{"compound": "Ni6CrO8", "space_group": "Cmmm", "method": "r2SCAN+U+rVV10", "conventional cell volume (30 atoms) [Å³]": 284.7}
{"compound": "MgLaZn₂In", "space_group": "I4̄m2, #119", "method": "PET-OMat-S (machine-learned potential)", "cell volume V [Å³]": 229.0, "number of formula units Z": 2}
{"compound": "NbGe₂", "space_group": "I4/mmm, #139", "method": "MS2", "unit-cell volume [Å³]": 95.13, "number of atoms in the cell": 6}
{"compound": "PrPt", "space_group": "Pnma, #62", "method": "RPBE", "unit cell volume (8 atoms) [Å³]": 205.0}
{"compound": "SnSi3", "space_group": "P-4m2", "method": "vdW-DF-cx", "conventional cell volume [Å³]": 95.62, "number of formula units Z": 1}
{"compound": "Sr₂Pb", "space_group": "Fm3̄m, #225", "method": "GGA-PBEsol", "volume of the conventional unit cell [Å³]": 508.7, "number of formula units Z": 4, "volume per atom [Å³]": 42.40}
{"compound": "Rb₂SbCl₆", "space_group": "Fm3̄m, #225", "method": "r²SCAN", "unit-cell volume (Z = 4) [Å³]": 1064}
{"compound": "Cu₃Ge", "space_group": "Pm3̄m, #221", "method": "PET-OMat-S (machine-learned potential)", "conventional cell volume [Å³]": 51.15, "number of formula units Z": 1, "volume per atom [Å³]": 12.79}
{"compound": "LiAlO₂", "space_group": "R3̄m, #166", "method": "HSE", "cell volume V (hexagonal axes) [Å³]": 116.0, "number of formula units Z": 3}
{"compound": "C49 TiSi₂", "space_group": "Cmcm, #63", "method": "r2SCAN+SOC", "volume of the conventional unit cell (Z = 4) [Å³]": 169.9}
{"compound": "Zn₅SbTe₃Br", "space_group": "P1, #1", "method": "r²SCAN", "unit cell volume [Å³]": 286.4, "number of atoms in the cell": 10}
{"compound": "Rb5K3S4", "space_group": "Pm", "method": "PET-MAD-S 1.6 (machine-learned potential)", "volume of the conventional unit cell [Å³]": 400.3, "number of formula units Z": 1}
{"compound": "Li2NaTa3O9", "space_group": "P-3m1", "method": "GGA-PBEsol", "conventional cell volume (Z = 1) [Å³]": 184.4}
{"compound": "Ag2GeS3", "space_group": "Cmc21", "method": "r²SCAN", "volume of the unit cell [Å³]": 536.9, "number of formula units Z": 4, "volume per atom [Å³]": 22.37}
{"compound": "LiBaYTe₃", "space_group": "Cmcm, #63", "method": "r2SCAN+rVV10", "cell volume V (24 atoms) [Å³]": 767.5}
{"compound": "Nb₆PbSi", "space_group": "Pm3̄, #200", "method": "GGA-PBEsol", "unit cell volume [Å³]": 139.6, "number of atoms in the cell": 8, "volume per atom [Å³]": 17.45}
{"compound": "Mg₃Ir₂RhIn₃", "space_group": "P6̄2m, #189", "method": "r²SCAN", "unit cell volume (Z = 1) [Å³]": 159.5}
{"compound": "Au₃Mg", "space_group": "I4/mmm, #139", "method": "HSE", "unit cell volume [Å³]": 139.2, "number of atoms in the cell": 8, "volume per atom [Å³]": 17.40}
{"compound": "KAuS", "space_group": "Pnma, #62", "method": "PET-OMAD-S (machine-learned potential)", "unit cell volume [Å³]": 368.3, "number of formula units Z": 4}
{"compound": "Y₂ScGa₂", "space_group": "C2/m, #12", "method": "r²SCAN", "unit cell volume (20 atoms) [Å³]": 483.4, "volume per atom [Å³]": 24.17}
{"compound": "cubic perovskite BaTiO₃", "method": "PET-MAD-S 1.6+D3(BJ) (machine-learned potential)", "cell volume (Z = 1) [Å³]": 63.07}
{"compound": "Cu₅Al", "space_group": "Pmmn, #59", "method": "r²SCAN", "cell volume V (12 atoms) [Å³]": 142.2}
{"compound": "LaN", "space_group": "P6₃/mmc, #194", "method": "SCAN+rVV10", "unit-cell volume [Å³]": 84.90, "number of atoms in the cell": 4}
{"compound": "L12 ScAl3", "space_group": "Pm-3m", "method": "rev-vdW-DF2", "volume of the unit cell (Z = 1) [Å³]": 68.48}